Calculated properties

According to r2SCAN+U shifted to the HSE06 gap, MnVO3 (manganese vanadium oxide) (No. 63) has a RI (long-wavelength limit) of 1.95, a high-frequency dielectric constant of 3.79, a real refractive index (589 nm) of 2.02, a long-wavelength refractive-index anisotropy of 0.214, a birefringence at 589 nm of 0.233 and an Abbe number (ν_d) of 17.
At the r2SCAN+U shifted to the HSE06 gap level, Ba2LaMoO6 (P21/c) shows a RI (long-wavelength limit) of 2.23, a high-frequency dielectric constant of 4.98, a real refractive index (589 nm) of 1.86, a long-wavelength refractive-index anisotropy of 0.023, a birefringence at 589 nm of 0.311 and a lowest photon energy with direct absorption coefficient α_dir ≥ 1 μm⁻¹ of 1.79 eV.
According to r2SCAN+rVV10 shifted to the HSE06 gap, Pd2AuF11 (palladium gold fluoride) (No. 72) has a RI (long-wavelength limit) of 1.91, a high-frequency dielectric constant of 3.63, a real refractive index (589 nm) of 2.09, a long-wavelength refractive-index anisotropy of 0.265, a birefringence at 589 nm of 0.410 and a lowest photon energy with direct absorption coefficient α_dir ≥ 1 μm⁻¹ of 2.50 eV.
At the r2SCAN+rVV10 shifted to the HSE06 gap level, LiPaBr4 (lithium protactinium bromide) (No. 12) shows a RI (long-wavelength limit) of 2.23, a high-frequency dielectric constant of 4.98, a long-wavelength refractive-index anisotropy of 0.652, a birefringence at 589 nm of 1.098 and a lowest photon energy with direct absorption coefficient α_dir ≥ 1 μm⁻¹ of 0.92 eV.
According to r2SCAN shifted to the HSE06 gap, NaSbS2 (C2/m) has a RI (long-wavelength limit) of 3.76, a high-frequency dielectric constant of 14.1, a long-wavelength refractive-index anisotropy of 2.554, a birefringence at 589 nm of 1.305, a lowest photon energy with direct absorption coefficient α_dir ≥ 1 μm⁻¹ of 0.87 eV and a computed absorption onset relative to the band gap of 0.00 eV.
At the r2SCAN+rVV10 shifted to the HSE06 gap level, C15H9BF2O3 (No. 2) shows a RI (long-wavelength limit) of 1.93, a high-frequency dielectric constant of 3.71, a real refractive index (589 nm) of 2.12, a long-wavelength refractive-index anisotropy of 0.713, a birefringence at 589 nm of 1.068 and a lowest photon energy with direct absorption coefficient α_dir ≥ 1 μm⁻¹ of 2.91 eV.
According to r2SCAN shifted to the HSE06 gap, CsF4 (cesium fluoride) (No. 14) has a RI (long-wavelength limit) of 1.70, a high-frequency dielectric constant of 2.91, a real refractive index (589 nm) of 1.78, a long-wavelength refractive-index anisotropy of 0.691, a birefringence at 589 nm of 0.824 and an Abbe number (ν_d) of 12.
According to r2SCAN shifted to the HSE06 gap, NaMnVSe3 (sodium manganese vanadium selenide) (No. 11) has a RI (long-wavelength limit) of 3.13, a high-frequency dielectric constant of 9.81, a real refractive index (589 nm) of 2.92, a long-wavelength refractive-index anisotropy of 0.703, a birefringence at 589 nm of 0.384 and a lowest photon energy with direct absorption coefficient α_dir ≥ 1 μm⁻¹ of 0.72 eV.
At the r2SCAN+rVV10 shifted to the HSE06 gap level, C17H15N7O (No. 2) shows a RI (long-wavelength limit) of 1.87, a high-frequency dielectric constant of 3.51, a real refractive index (589 nm) of 1.96, a long-wavelength refractive-index anisotropy of 0.597, a birefringence at 589 nm of 0.739 and an Abbe number (ν_d) of 12.
At the r2SCAN+rVV10 shifted to the HSE06 gap level, Hg2GeS4 (No. 121) shows a RI (long-wavelength limit) of 2.54, a high-frequency dielectric constant of 6.47, a real refractive index (589 nm) of 2.88, a long-wavelength refractive-index anisotropy of 0.054, a birefringence at 589 nm of 0.191 and a lowest photon energy with direct absorption coefficient α_dir ≥ 1 μm⁻¹ of 2.11 eV.
According to r2SCAN+U shifted to the HSE06 gap, CeHg2Co3F12 (C2/m) has a RI (long-wavelength limit) of 1.72, a high-frequency dielectric constant of 2.97, a real refractive index (589 nm) of 1.91, a long-wavelength refractive-index anisotropy of 0.272, a birefringence at 589 nm of 0.819 and a lowest photon energy with direct absorption coefficient α_dir ≥ 1 μm⁻¹ of 1.67 eV.
According to r2SCAN shifted to the HSE06 gap, LaBaON (No. 160) has a RI (long-wavelength limit) of 2.33, a high-frequency dielectric constant of 5.44, a real refractive index (589 nm) of 2.63, a long-wavelength refractive-index anisotropy of 0.064, a birefringence at 589 nm of 0.199 and a lowest photon energy with direct absorption coefficient α_dir ≥ 1 μm⁻¹ of 2.13 eV.